{"formula": "Mn-Co-Pt-Al compound MnCoPtAl", "sg": "F4̄3m", "case": "(110) surface, 4.2 Å film", "xc": "PBEsol", "remark": "doubtful", "spin polarization near E_F [%]": -16.45}